Computed values

AgGa8Al2 [P4/mmm, No. 123] was studied in r²SCAN, where its g(E_F) equals 0.35 per eV per atom.
Zr3InN [P4/mbm, No. 127] was studied in r²SCAN, where its shear modulus μ equals 53.4 GPa, its elastic modulus equals 143 GPa, its Poisson's ratio ν equals 0.34, its crystal density equals 7.28 g cm⁻³, its bulk modulus B equals 144 GPa and its universal anisotropy index A^U equals 0.68.